According to r²SCAN, HfRuRhZn [Pmmm] has a Hf 5d orbital occupancy per atom of 3.0, a band center ε_5d − E_F of occupied Hf states of -2.95 eV, a Ru 4d orbital occupancy per atom of 7.6, a band center ε_4d − E_F of occupied Ru states of -1.98 eV, a Rh 4d orbital occupancy per atom of 8.5 and a band center ε_4d − E_F of occupied Rh states of -2.49 eV.
At the DD-r2SCANH with spin-orbit coupling level, ScBiO4 [No. 65] shows a calculated electronic band gap of 2.25 eV.
At the r²SCAN level, Cr2AgRb3O8 [No. 164] shows a valence-band separation E_v1 − E_v2 of 0.00 eV.
At the optB88-vdW level, NbRuIrCu [Pmmm] (+2.4% biaxial strain in the (001) plane, other dimensions held) shows a density of states N(E) averaged over approximately E_F ± 0.2 eV of 0.997 states/eV per atom, a Fermi-surface average of v_F of 2.759 10⁵ m/s, a strain-induced change in total energy of 25.96 meV per atom and an average in-plane stress (σ_xx + σ_yy)/2 (tensile > 0) of 11.38 GPa.
According to r²SCAN, AuRu2Y3 [No. 123] has a bulk modulus B of 108 GPa.
At the r2SCAN+rVV10 with HSE06 band edges level, a missing Te atom in Mg2TeSe [No. 8] (2a site (0.67, 0, 0.53), most favorable growth conditions for the defect) (remark: further charges may be stable) shows a formation energy E_f of the defect with charge +2 for a Fermi level at the top of the valence band of -1.04 eV, a formation energy E_f of the defect with charge +1 for a Fermi level at the top of the valence band of 0.49 eV, a formation energy E_f of the defect with charge 0 for a Fermi level at the top of the valence band of 1.96 eV, a formation energy E_f of the defect with charge -1 for a Fermi level at the top of the valence band of 4.82 eV and a formation energy E_f of the defect with charge -2 for a Fermi level at the top of the valence band of 8.34 eV.
According to r2SCAN+rVV10, NpCuFrSe3 [No. 63] has a magnetization M of 0.00 μB/atom.
At the r2SCAN+rVV10 level, BeZnTe2 [No. 115] shows a volume of 25.2 A^3/atom.
According to r²SCAN, Dy3Rh4Ge13 [Pm-3n] has a DOS(E_F) of 0.27 per eV per atom.
According to HSE06, the (0001) surface of Sr2PtSn6 [P-3m1] (6.0 Å film) (remark: doubtful) has a density of states N(E) averaged over approximately E_F ± 0.2 eV of 0.541 states/eV per atom.
According to MACE-MPA-0 (machine-learned potential), PbAlHf4 [No. 97] has a lowest zone-center optical phonon frequency (negative if imaginary) of 24.98 cm-1.
According to r2SCAN+rVV10 with HSE06 band edges, a Ca self-interstitial in MgCa5Te6 [No. 12] (remark: further charges may be stable) has a charge-state transition level (2+/1+) referenced to the VBM of 2.26 eV, a charge-state transition level (2+/1+) under the CBM of 0.11 eV, a charge-state transition level (1+/0) referenced to the VBM of 2.35 eV and a charge-state transition level (1+/0) under the CBM of 0.03 eV.
At the r2SCAN+rVV10 level, Fm-3m Co(110) on Imm2 Cu2GeTe3(010) shows a work of separation W_sep of 2.10 J/m2, a shortest distance across the interface of 2.48 angstrom and a V_CPD of 0.0434 eV.
At the LDA level, GaIn3N2As2 [No. 38] shows an enthalpy of formation of -0.04 eV atom⁻¹.
According to r²SCAN, Ti2Co3Sn2 [R3m] has a magnetization M of 0.00 μB/atom.
According to r²SCAN, TaLi4O4 [No. 87] has a bulk modulus B of 83 GPa.
According to HSE06, fluorite-type SrCl2 has a calculated electronic band gap of 6.48 eV. Measurements on it find a band gap of 7.5 eV.
According to r2SCAN+rVV10 with HSE06 band edges, a Te self-interstitial in wurtzite MgTe has a number of unpaired electrons (q = +2) of 0.00, a number of unpaired electrons (q = +1) of 1, a number of unpaired electrons (q = 0) of 0.00 and a number of unpaired electrons (q = -2) of 0.00.
At the r2SCANh level, GdCu8Cd3GaGe3Te4Se12 [Cm] shows a ρ of 5.84 g/cm^3 and an energy relative to competing phases of 49 meV per atom.
At the r2SCAN+rVV10 level, the (010) surface of Co2P2O7 [P21/c] (4.8 Å film) (remark: not the ground state) shows a surface energy of 0.89 J/m2.
According to r²SCAN, In4Ti2Sc [No. 139] has a principal EFG component V_zz at the Sc site of 3.43 ×10²¹ V/m², an EFG asymmetry parameter η at the Sc site of 0.00, a Sc quadrupolar coupling magnitude of 18.2 MHz, a max. NQR freq. (Sc) of 3.90 MHz, a principal EFG component V_zz at the Ti site of -2.49 ×10²¹ V/m² and an EFG asymmetry parameter η at the Ti site of 0.00.
According to r2SCAN+rVV10, MoAg2O2F4 [No. 12] has a ρ of 5.89 g/cm^3.
According to r2SCAN+U, TiLuO3 perovskite has a magnetization M of 0.20 μB/atom.
At the r²SCAN level, Al2GaIr3 [No. 123] shows an Ir 5d partial density of states at the Fermi level per eV per Ir atom of 0.33, a Ga 4s partial density of states at the Fermi level per eV per Ga atom of 0.025, a Ga 4p partial density of states at the Fermi level per eV per Ga atom of 0.083 and an Al 3p partial density of states at the Fermi level per eV per Al atom of 0.069.